Q: What does r²SCAN+rVV10 give for Ba2CdCl6 (P-62m)?
A: The magnetic moment is 0.00 μB per formula unit.

Task: estimate the GGA-PBEsol result for FeCoPdNi (Pmmm) (remark: another spin order may be lower).
Answer: total magnetic moment per formula unit 5.60 μB

Task: estimate the GGA-PBE result for Fe20B6Sn3 (Fm-3m) (remark: another spin order may be lower).
Answer: magnetic moment 39.2 μB/formula unit

Task: estimate the r²SCAN+rVV10 result for MgP2 (Pna21).
Answer: total magnetic moment per formula unit 0.00 μB

Q: What does GGA-PBEsol give for FeB-type MnB (Pnma)?
A: The magnetic moment per formula unit is 1.77 μB.

Task: estimate the GGA-PBEsol result for Na2TiCrS4 (P2/m) (remark: doubtful: a reported test of magnetic order or of stability may not show what is said of it; another spin order may be lower).
Answer: total magnetic moment 2.05 μB per formula unit

Task: estimate the HSEsol result for HgZnSi2As4 (P2221).
Answer: total magnetic moment per formula unit 0.00 μB

Task: estimate the r²SCAN result for Np3Ir3Ga8 (Imm2).
Answer: total magnetic moment per formula unit 0.00 μB

Q: What does PBE+U give for RbCoHfF7 (Cmcm) (remark: another spin order may be lower)?
A: The total spin moment per formula unit is 3.0 μB.

Q: What does r²SCAN give for W2MnFe5B2 (P4/mbm)?
A: The total spin moment is 0.87 μB/formula unit.

Task: estimate the r²SCAN result for Y2MgTiN (P4/mmm).
Answer: total spin moment 0.00 μB/formula unit

Task: estimate the r²SCAN result for RbBrF4 (I4/mcm).
Answer: total spin moment 0.00 μB/formula unit

Q: What does GGA-PBEsol give for Rb3Au7 (Cmmm)?
A: The net magnetic moment is 0.00 μB/formula unit.

Task: estimate the r²SCAN result for Cu2Ge5Se12 (I-4).
Answer: magnetic moment 0.00 μB per formula unit

Q: What does r²SCAN give for FeIrAl2 (P4/mmm)?
A: The total magnetic moment per formula unit is 0.00 μB.

Task: estimate the r²SCAN result for BaMg(CO3)2 (R-3m).
Answer: total magnetic moment 0.00 μB/formula unit

Task: estimate the r²SCAN+U result for CuMnTeO4F2 (Pna21).
Answer: magnetic moment 4.00 μB/formula unit

Q: What does GGA-PBEsol give for CsNiBr3 (P63/mmc) (remark: other calculations of this phase find no net moment)?
A: The total spin moment is 2.0 μB/formula unit.

Task: estimate the r²SCAN+U result for Ra2YWO6 (R-3m).
Answer: magnetic moment 0.00 μB/formula unit

Task: estimate the PBE+U result for Ga2MnO5 (Cmcm) (remark: another spin order may be lower).
Answer: magnetic moment 3.00 μB per formula unit

Q: What does LDA+SOC give for NbMoCo4 (P-3m1) (remark: doubtful)?
A: The total spin moment is 0.00 μB per formula unit.

Task: estimate the r²SCAN+rVV10 result for Na3Cd4SbS8 (P-43m).
Answer: net magnetic moment 0.00 μB per formula unit

Q: What does DFT-LDA give for Pt2Pd2Ni5 (C2/m)?
A: The total spin moment per formula unit is 4.65 μB.

Task: estimate the r²SCAN+U result for Sr4Co3RhO12 (P1) (remark: the magnetic order is undecided).
Answer: total magnetic moment 8.0 μB per formula unit